Computed values

L21 GaNi2Sc / r²SCAN / total magnetic moment: 0.00 μB/formula unit